Calculations on CaZn₂SeO₆ [R3] with MACE-MPA-0+D3(BJ) (machine-learned potential) yield a second-order elastic constant C44 of 54.42 GPa, a polycrystalline Poisson's ratio ν (Hill average) of 0.334, a speed of sound (longitudinal, polycrystalline) of 6.400 km s⁻¹, a polycrystalline shear wave velocity of 3.196 km s⁻¹ and a ΘD (elastic) of 476.4 K.
With DFT (r2SCAN), we obtain for Ca₂CuZn₂P₃ [P6₃/mmc] a modulus of rigidity of 52.8 GPa, an E of 129 GPa, a Poisson's ratio (μ) of 0.22, a density of 4.07 g/cc, a bulk modulus of 75.7 GPa and a universal anisotropy index A^U of 0.28.
With a learned potential, harmonic, on a structure that the potential relaxed and DFT didn't, we obtain for MgVO3 [Cmcm] a lowest Γ-point optical phonon frequency from a machine-learned potential (negative if imaginary) of 90 cm^-1, a maximum phonon frequency at Γ from a machine-learned interatomic potential (no NAC) of 1000 cm^-1, a lowest vibrational wavenumber among modes that double the unit cell (machine-learned force field, negative when imaginary) of 56 cm^-1, a MLIP minimum phonon frequency ω_min (negative if imaginary, otherwise 0) of 0 cm^-1, a highest phonon frequency from a machine-learned interatomic potential of 1073 cm^-1 and an average phonon frequency from a machine-learning interatomic potential of 418 cm^-1.
Calculations on La4NiIr2 [C2/m] with DFT (r2SCAN) yield a Fermi-level DOS projected onto La 5d orbitals (per eV per La atom) of 0.87, a Fermi-level DOS projected onto La 4f orbitals (per eV per La atom) of 0.079, a Fermi-level DOS projected onto Ni 3d orbitals (per eV per Ni atom) of 0.32 and a Fermi-level DOS projected onto Ir 5d orbitals (per eV per Ir atom) of 0.19.
Calculations on Na₃YP₂O₈ [C2/m] with DFT (r2SCAN) (remark: without LO-TO splitting) yield a highest-frequency Γ mode without LO–TO splitting of 1151 cm^-1.
With r²SCAN+rVV10, we obtain for Ta₂V [I4/mmm] a N(E) within ~0.2 eV of EF of 1.479 states/eV per atom and a Fermi-surface average of vF of 4.117 10⁵ m/s.
With r²SCAN with HSE06 band edges, we obtain for Mg on Y's site in 2H-YCuO2 [P63/mmc] (remark: further charges may be stable) a no. of unpaired electrons for defect charge 0 of 1 and a no. of unpaired electrons for defect charge -1 of 0.00.
With r²SCAN+rVV10 shifted to the HSE06 gap, we obtain for zirconium nitride chloride (ZrNCl) [R3̄m] a threshold energy for direct absorption of 1 per micrometer of 3.82 eV, a calculated onset–gap separation (E_onset − E_gap) of 1.09 eV, a threshold energy for direct absorption of 10 per micrometer of 4.04 eV, an α_direct at λ = 589 nm of 0.00 per μm and an ideal solar cell efficiency for a 0.5 μm thick absorber with direct absorption only of 0.7 %.
With DFT (r2SCAN), we obtain for LuScO₂ [R3̄m] a DOS(EF) of 0.18 per eV per atom.
With r²SCAN+rVV10, we obtain for BaAg₂SiSe₃S [P1] a ∂Eg/∂p of -44.0 meV/GPa, a calculated volume deformation potential of the band gap aV of 1.79 eV, a calculated derivative of the smallest direct gap with respect to ln V of 1.84 eV and a bulk modulus of 40.7 GPa.
With r²SCAN+rVV10, we obtain for La₆SiAs₂Te₃ [C2/m] an elastic constant C11 of 144 GPa, an elastic constant C12 of 20.7 GPa, an elastic constant C13 of 26.7 GPa, an elastic constant C22 of 110 GPa, an elastic constant C23 of 60.8 GPa and an elastic constant C33 of 103 GPa.
With DFT (r2SCAN), we obtain for CdSe₂O₅ [C2/c] a mean Bader basin volume V_Bader of Cd of 14.5 Å³, a mean Bader basin volume V_Bader of Se of 15.6 Å³ and a mean Bader basin volume V_Bader of O of 15.2 Å³.
As measured, Cu0.75Ni0.25 (alloy, Fm-3m) has a resistivity of 30.6 μΩ cm (polycrystal, 293 K, annealed, nominal composition). Calculations on NiCu3 [Pmmm] with DFT (r2SCAN) yield a room-temperature resistivity of 3 uOhm cm.
With hybrid DFT (HSE06), we obtain for Ce2Si2O7 [P21/c] a calculated bandgap energy of 4.4 eV.
With r²SCAN+rVV10, we obtain for glassy Al–Si–B–O–N (31.4 at.% Al, 7.6 at.% Si, 3.4 at.% B, 38 at.% O and 19.6 at.% N) (remark: a learned potential made the glass) an average Born effective charge of Al of 2.72 e, an average Born effective charge of B of 1.96 e, an average Born effective charge of N of -2.19 e, an average Born effective charge of O of -1.91 e and an average Born effective charge of Si of 3.07 e.
With DFT (r2SCAN), we obtain for Zr migration by the interstitial mechanism in Ge (diamond-cubic, charge +2, unpaired electrons: 2) a migration energy for three-dimensional diffusion of 1.58 eV.